DFT (r2SCAN) predicts that monoclinic WGaNaO<sub>5</sub> in C2/c, #15 has an energy above the convex hull of 36 meV atom⁻¹, a cohesion energy of 5.49 eV/atom, a ρ of 5.79 g/cm3 and a SOC-corrected formation energy of -2.219 eV/atom.

r2SCAN+rVV10 predicts that rhombohedral NdRbSeS in R3m, #160 (remark: 4f levels left out) has an energy above the convex hull of 4 meV atom⁻¹ and a ρ of 4.63 g/cm3.

r2SCAN+rVV10 predicts that AgIn5S8 in P-42m has an energy above the convex hull of 64 meV atom⁻¹, a cohesion energy of 3.60 eV/atom and a ρ of 4.43 g/cm3. As measured, AgIn5S8 (spinel, Fd-3m) has a density of 4.85 g/cm³ (directly measured, not X-ray).

DFT (r2SCAN) predicts that monoclinic RhCeSr<sub>2</sub>O<sub>6</sub> in P2<sub>1</sub>/c, #14 has an energy above the convex hull of 25 meV atom⁻¹, a cohesion energy of 5.65 eV/atom and a ρ of 6.11 g/cm3.

DFT (r2SCAN) predicts that trigonal Mo<sub>2</sub>AlNaO<sub>8</sub> in P-3m1, #164 has an energy above the convex hull of 8 meV atom⁻¹, a cohesion energy of 5.62 eV/atom and a ρ of 3.68 g/cm3. Experimentally, Mo2AlNaO8 (monoclinic, C2/c) has a density of 3.638 g/cm³ (theoretical density from crystal structure).

DFT (r2SCAN) predicts that trigonal Ag<sub>2</sub>NaK<sub>3</sub>H<sub>6</sub> in P-3m1, #164 has an energy above the convex hull of 47 meV atom⁻¹, a cohesion energy of 2.11 eV/atom and a ρ of 2.61 g/cm3.

r2SCAN+U gives LuFe2O4 in Pm an energy above the convex hull of 27 meV atom⁻¹ and a ρ of 7.46 g/cm3.

DFT (r2SCAN) gives tetragonal HfCaLi<sub>2</sub>F<sub>8</sub> in I-4, #82 an energy above the convex hull of 0.0 meV atom⁻¹, a cohesion energy of 5.41 eV/atom, a ρ of 4.70 g/cm3 and a SOC-corrected formation energy of -3.860 eV/atom.

DFT (r2SCAN) predicts that orthorhombic SnAl<sub>2</sub>Ca<sub>6</sub> in Immm, #71 has an energy above the convex hull of 67 meV atom⁻¹, a cohesion energy of 2.88 eV/atom, a ρ of 2.38 g/cm3 and a SOC-corrected formation energy of -0.330 eV/atom.

DFT (r2SCAN) predicts that trigonal MnMg<sub>2</sub>BaH<sub>8</sub> in P-3m1, #164 has an energy above the convex hull of 0.0 meV atom⁻¹, a cohesion energy of 2.66 eV/atom and a ρ of 3.25 g/cm3.

DFT (r2SCAN) predicts that tetragonal SnBe<sub>2</sub>GeP<sub>4</sub> in I-4, #82 has an energy above the convex hull of 15 meV atom⁻¹, a cohesion energy of 3.84 eV/atom, a ρ of 3.70 g/cm3 and a SOC-corrected formation energy of -0.305 eV/atom.

r2SCAN+rVV10 predicts that Cs2NaTl3Cl6 in C2/m has an energy above the convex hull of 58 meV atom⁻¹, a cohesion energy of 3.16 eV/atom, a ρ of 4.66 g/cm3 and a SOC-corrected formation energy of -1.643 eV/atom.

r2SCAN+rVV10 predicts that orthorhombic CoFr<sub>2</sub>Se<sub>2</sub> in Ibam, #72 has an energy above the convex hull of 0.0 meV atom⁻¹, a ρ of 6.16 g/cm3 and a SOC-corrected formation energy of -0.962 eV/atom.

r2SCAN+U gives monoclinic MoP<sub>3</sub>O<sub>9</sub> in Cc, #9 an energy above the convex hull of 7 meV atom⁻¹ and a ρ of 3.19 g/cm3.

r2SCAN+rVV10 gives Mg2I3Cl in C2/m an energy above the convex hull of 28 meV atom⁻¹, a cohesion energy of 3.00 eV/atom, a ρ of 3.93 g/cm3 and a SOC-corrected formation energy of -1.432 eV/atom.

r2SCAN+rVV10 predicts that monoclinic ScTlP<sub>2</sub>Se<sub>7</sub> in C2, #5 has an energy above the convex hull of 0.0 meV atom⁻¹, a cohesion energy of 3.56 eV/atom, a ρ of 4.61 g/cm3 and a SOC-corrected formation energy of -0.579 eV/atom.

r2SCAN+rVV10 predicts that orthorhombic KRbHI<sub>3</sub> in Cmcm, #63 has an energy above the convex hull of 60 meV atom⁻¹, a cohesion energy of 2.50 eV/atom, a ρ of 3.41 g/cm3 and a SOC-corrected formation energy of -1.079 eV/atom.

r2SCAN+rVV10 predicts that C9H14ClNO6 in C2/c has an energy above the convex hull of 127 meV atom⁻¹, a cohesion energy of 4.63 eV/atom and a ρ of 1.61 g/cm3.

r2SCAN+U predicts that triclinic FeCd<sub>2</sub>GeO<sub>4</sub> in P1, #1 has an energy above the convex hull of 158 meV atom⁻¹ and a ρ of 6.31 g/cm3.

DFT (r2SCAN) gives monoclinic Cd<sub>2</sub>CaK<sub>2</sub>O<sub>4</sub> in C2/m, #12 an energy above the convex hull of 22 meV atom⁻¹, a cohesion energy of 3.62 eV/atom and a ρ of 4.27 g/cm3.

r2SCAN+rVV10 predicts that Ba2UPuS6 in P21/c has an energy above the convex hull of 0.0 meV atom⁻¹, a cohesion energy of 5.41 eV/atom, a ρ of 5.68 g/cm3 and a SOC-corrected formation energy of -2.152 eV/atom.

r2SCAN+rVV10 gives orthorhombic InCdCl<sub>3</sub> in Pnma, #62 an energy above the convex hull of 0.0 meV atom⁻¹, a cohesion energy of 2.85 eV/atom and a ρ of 4.31 g/cm3.

DFT (r2SCAN) predicts that K2U2O7 in Imma has an energy above the convex hull of 0.0 meV atom⁻¹, a cohesion energy of 6.03 eV/atom, a ρ of 5.93 g/cm3 and a SOC-corrected formation energy of -3.117 eV/atom. In experiments on K2U2O7 (R-3m), the formation enthalpy is -3250.5 kJ/mol (298.15 K, solution calorimetry).

r2SCAN+rVV10 predicts that monoclinic Ge<sub>2</sub>BrCl<sub>3</sub> in C2/m, #12 has an energy above the convex hull of 50 meV atom⁻¹, a cohesion energy of 3.07 eV/atom and a ρ of 3.23 g/cm3.

r2SCAN+U gives orthorhombic Fe<sub>4</sub>Sr<sub>4</sub>O<sub>11</sub> in Pnnm, #58 an energy above the convex hull of 26 meV atom⁻¹ and a ρ of 5.34 g/cm3.

r2SCAN+rVV10 predicts that C10H13BiCl2O2 in P-1 has an energy above the convex hull of 192 meV atom⁻¹, a cohesion energy of 4.49 eV/atom, a ρ of 2.45 g/cm3 and a SOC-corrected formation energy of -0.253 eV/atom.

r2SCAN+U+rVV10 gives MoN2F5 in Immm an energy above the convex hull of 50 meV atom⁻¹ and a ρ of 2.83 g/cm3.

r2SCAN+rVV10 predicts that monoclinic GaK<sub>3</sub>S<sub>3</sub> in P2<sub>1</sub>/c, #14 has an energy above the convex hull of 0.0 meV atom⁻¹, a cohesion energy of 3.48 eV/atom and a ρ of 2.48 g/cm3.

r2SCAN+rVV10 gives rhombohedral Lu<sub>2</sub>GeI<sub>2</sub> in R-3m, #166 an energy above the convex hull of 0.0 meV atom⁻¹, a cohesion energy of 4.55 eV/atom, a ρ of 7.34 g/cm3 and a SOC-corrected formation energy of -1.311 eV/atom.

r2SCAN+rVV10 gives Rb2Ra3Br8 in C2/m an energy above the convex hull of 140 meV atom⁻¹, a cohesion energy of 3.64 eV/atom, a ρ of 3.88 g/cm3 and a SOC-corrected formation energy of -2.208 eV/atom.

r2SCAN+rVV10 predicts that Fr2AgBiBr6 in Fm-3m has an energy above the convex hull of 0.0 meV atom⁻¹, a ρ of 5.77 g/cm3 and a SOC-corrected formation energy of -1.251 eV/atom.

r2SCAN+U+rVV10 gives monoclinic CrIn<sub>2</sub>NaCl<sub>6</sub> in P2<sub>1</sub>/c, #14 an energy above the convex hull of 28 meV atom⁻¹ and a ρ of 3.47 g/cm3.